Computed values

[LDA] Be3 Mg1 Se4 in P-43m: cell volume V = 149.0 Å³, number of formula units Z = 1